Computed values

We ran DFT-r2SCAN on Rb4Ac3InO8 (space group R-3m) and found that its r2SCAN band gap before spin-orbit correction is 2.05 eV.
When monoclinic C₃H₉Cl₄SSb (space group C2/c) is calculated with DFT-r2SCAN, the r2SCAN band gap before spin-orbit correction is 3.28 eV.